Simulation summary

We ran DFT (PBEsol) on tetragonal PtTa₂C₂ (I4/mmm, #139) and found that its volume of the conventional unit cell (Z = 2) is 120.5 Å³.
We ran PET-OMat-S (machine-learned potential) on tetragonal AlGa₂PAs₂ (I4̄m2, #119) and found that its unit cell volume (12 atoms) is 272.4 Å³.
We ran DFT (LDA) on Heusler GaNi₂Hf and found that its cell volume V is 209.3 Å³, its number of formula units Z is 4 and its volume per atom is 13.08 Å³.
We ran rev-vdW-DF2 on cubic BN (F4̄3m, #216) and found that its cell volume (8 atoms) is 47.46 Å³.